Bi2OSe2 (P4/nmm) by HSE06 with spin–orbit coupling => intrinsic carrier density at 300 K 2.8e+15 cm⁻³, intrinsic carrier density at 600 K 6.4e+17 cm⁻³, intrinsic carrier density at 900 K 4.9e+18 cm⁻³
Ba3Sr2Si2N6 (C2/c, no. 15) by r2SCAN with spin–orbit coupling => intrinsic carrier density at 900 K 6e+15 cm⁻³
SrAg2Te2 (P-3m1, no. 164) by r2SCAN with spin–orbit coupling => intrinsic carrier density at 600 K 8.2e+13 cm⁻³, intrinsic carrier density at 900 K 9.3e+15 cm⁻³
AgScP2Se6 (P-31c, no. 163) by r2SCAN with spin–orbit coupling => intrinsic carrier density at 900 K 2.5e+16 cm⁻³